First-principles data

WAl5 (P6_322, #182) by DFT-r2SCAN → E_hull 0.0 meV per atom, cohesion energy 4.50 eV per atom, density of states at the Fermi level 0.15 per eV per atom, Sommerfeld constant without mass enhancement 2.16 mJ/(mol K²), density ρ 5.84 g/cm3, E_form (SOC) -0.169 eV per atom; vs observed: WAl5 (δ, hexagonal MoAl5-type): density = 5.71 g/cm³ (X-ray)
a-Fe76Y10Co8B6 (at.%) by DFT-r2SCAN (remark: a learned potential made the glass) → vibrational entropy at 300 K 3.61 k_B per atom, zero-point energy (ZPE) 37.5 meV per atom